Compound & Space group & System & observed & Theory & Remark & Result \\
\hline
A-La2O3 & - & La vacancy (VLa) & - & DFT (r2SCAN) & the host may rearrange around v_La(0); the host may rearrange around v_La(-1) & E(0/-) - E_VBM 0.44 eV \\
NaCa2IO6 & P21/c & Ca vacancy & - & r2SCAN with HSE06 band edges & - & E(3+/2+) - E_VBM 0.37 eV; E_CBM - E(3+/2+) 4.52 eV; E(2+/+) - E_VBM 0.79 eV; E_CBM - E(2+/+) 4.10 eV; E(-/2-) - E_VBM 2.19 eV; E_CBM - E(-/2-) 2.69 eV \\
monoclinic Y2Mo3O12 & C2/c, monoclinic & - & - & r2SCAN + spin-orbit coupling & - & SOC-induced valence-band spin splitting 0.00 meV; valence-band spin-splitting coefficient α 0.00 eV Å; spin-orbit-induced spin splitting in the conduction band 0.00 meV; conduction-band spin-splitting coefficient α 0.00 eV Å \\
monoclinic Cu2CoB2O6 & P2_1/c, monoclinic & - & - & r2SCAN+U and HSE06 & - & wavenumber ν̃ of the most intense IR line 1139 cm⁻¹; maximum IR mode intensity 1650 km/mol; total infrared intensity 8103 km/mol; highest longitudinal-optic (LO) polar mode frequency 1564 cm⁻¹ \\
LaPtAl & Pbcm & - & - & DFT (r2SCAN) & - & main component Vzz of the EFG tensor at La -13.0 ×10²¹ V/m²; magnitude of the La quadrupole coupling constant 64.7 MHz; frequency of the uppermost La NQR line 13.9 MHz; main component Vzz of the EFG tensor at Al -2.32 ×10²¹ V/m²; EFG asymmetry parameter η at the Al site 0.06 \\
orthorhombic Ca3Ni2In7 & Cmmm, orthorhombic & - & - & DFT (r2SCAN) & - & density of states at the Fermi level 0.43 per eV per atom \\
monoclinic InGa2AlS6 & C2/c, monoclinic & - & - & r2SCAN + spin-orbit coupling & - & undoped thermopower at 900 K with ∇T along the direction of best electrical conduction -422 uV/K; undoped Seebeck coefficient along the second-best conducting direction at 900 K -934 uV/K; thermopower S at 900 K (undoped, direction of third-highest electrical conductivity) -908 uV/K \\
cubic HfAuNiZn & F-43m, cubic & - & - & PBEsol+DMFT & - & maximum long-time d-shell magnetic moment in the paramagnetic phase 0.106 μ_B; max. instantaneous d moment 0.986 μ_B; quasiparticle mass renormalization 1.200 \\
orthorhombic SrDy2O4 & Pnma, orthorhombic & - & - & DFT (r2SCAN) & - & heat of formation -3.65 eV atom⁻¹ \\
hexagonal BaBi & P-6m2, hexagonal & - & - & DFT (LDA) & - & arithmetic mean of the Voigt and Reuss shear moduli 14.38 GPa; VRH-averaged elastic modulus E 37.38 GPa; stiffness matrix element C11 48.49 GPa; stiffness matrix element C12 30.66 GPa; stiffness matrix element C13 15.90 GPa; stiffness matrix element C33 58.28 GPa \\
Li16Cu32GaGe3Si12 & Fmmm & - & - & DFT (r2SCAN) & - & compression modulus 113 GPa \\
CsHgPu2Cl8 & P2/m & - & - & r2SCAN+rVV10 & - & calculated Eg (with SOC) 0.00 eV \\
trigonal TlPdTeO6 & P-31c, trigonal & - & - & DFT (r2SCAN) & - & resistivity–mean free path product along the worst axis 35.5 ×10⁻¹⁶ Ω m² \\
tetragonal Mg5AgIn4 & P4/mmm, tetragonal & (100) slab, 5 Mg termination above AgIn4 and, on the other side, AgIn4 termination above 5 Mg & - & DFT (r2SCAN) & - & surface energy averaged over both terminations 0.76 J/m^2; directionally averaged mean tensile surface stress f 0.9 N/m \\
triclinic Pd4Au2Sn & P1, triclinic & - & - & DFT (r2SCAN) & - & V/N 16.4 A^3/atom \\
orthorhombic SnSe & Pnma, orthorhombic & - & - & r2SCAN + spin-orbit coupling & The undoped crystal's own electrons and holes change the coefficient by 10 μV/K or more up to 10¹⁸ per cm³ at 900 K, and the second set's often at heavier doping and lower temperature too. Those values hang on the gap, and on giving electrons and holes the same relaxation time. r2SCAN usually makes a gap too narrow. HSE06 gives these bands a gap of 1.01 eV & thermopower S (undoped, T = 600 K) -236 uV/K; thermopower S (undoped, T = 900 K) -227 uV/K \\
Mg2TaN3 & C2/c & holes & - & r2SCAN + spin-orbit coupling & - & maximum PF/τ at 600 K with a Seebeck coefficient of at least 100 μV/K in magnitude 10 ×10¹⁰ W/(m K² s) \\
monoclinic AgCdAlTe3 & Cm, monoclinic & hole transport & - & HSE06 + spin-orbit coupling & - & highest power factor normalised by the relaxation time at room temperature 8.6 ×10¹⁰ W/(m K² s); highest power factor normalised by the relaxation time at 600 K 19 ×10¹⁰ W/(m K² s); highest power factor normalised by the relaxation time at 900 K 29 ×10¹⁰ W/(m K² s) \\
tetragonal Cu5ZnAl2 & P4/mmm, tetragonal & - & - & DFT (r2SCAN) & - & ε2^inter(3 eV) 16; ε2^inter(5 eV) 6.1 \\
orthorhombic MgAuGa2 & Cmcm, orthorhombic & - & - & DFT (r2SCAN) & - & stiffness coefficient c44 39.8 GPa; stiffness coefficient c55 46.5 GPa; stiffness coefficient c66 17.1 GPa \\
cubic ScZrRuCu & F-43m, cubic & - & - & AM05 & - & calculated energy gap 0.00 eV \\
monoclinic ScZrMnSi2 & C2/m, monoclinic & - & - & DFT (r2SCAN) & - & resistivity–mean free path product along the worst axis 59.9 ×10⁻¹⁶ Ω m² \\
a-HfO2–Al2O3 (80.2 mol% HfO2, 19.8 mol% Al2O3) & - & - & - & r2SCAN+rVV10 & a learned potential made the glass & electronic dielectric constant εel 3.89; static dielectric constant 16.1 \\
rhombohedral ZnGeAsP & R3m, rhombohedral & - & - & DFT (r2SCAN) & - & modulus of rigidity 42.4 GPa; Young modulus 106 GPa; Poisson's ratio (μ) 0.25; ρ 4.73 g/cm3; bulk modulus B 69.2 GPa; universal anisotropy factor AU 0.48 \\
V3Mo3Fe & P21/m & - & - & DFT (r2SCAN) & - & net magnetic moment μ 0.00 μB/atom \\
VPd2 on Ge(001) & - & - & - & DFT (r2SCAN) & - & interface energy per unit area 0.01 J/m^2 \\
orthorhombic ZrNbSi4C6 & Pmm2, orthorhombic & - & - & MACE-MPA-0 (machine-learned potential) & without LO-TO splitting & ω_max(Γ) 767 cm⁻¹ \\
trigonal SrAcOsO6 & P-31c, trigonal & - & - & DFT (r2SCAN) & - & density of states at the Fermi level with spin-orbit coupling 0.45 per eV per atom \\
rhombohedral Ca3N2 & R-3c, rhombohedral & substitutional Si on the N site (SiN) & - & r2SCAN with HSE06 band edges & - & E(0/-) - E_VBM 1.19 eV; E_CBM - E(0/-) 0.53 eV \\
Ba2ZnTeF4 & Pm & element: F & - & DFT (r2SCAN) & - & mean initial-state estimate of the F 1s binding energy, less its reference crystal's 3.60 eV \\
monoclinic FeO & C2/c, monoclinic & - & FeO (rock salt, Fm-3m): zone-centre LO phonon = 526.6 cm⁻¹ (298 K, nonstoichiometric Fe(1-x)O, phonon dispersion spectrum) & r2SCAN+U and HSE06 & - & wavenumber ν̃ of the most intense IR line 372 cm⁻¹; maximum IR mode intensity 438 km/mol; total infrared intensity 1276 km/mol; highest longitudinal-optic (LO) polar mode frequency 601 cm⁻¹ \\
tetragonal Sc4Mg3Pd & P4/mmm, tetragonal & - & - & DFT (r2SCAN) & - & heat of formation -0.25 eV atom⁻¹ \\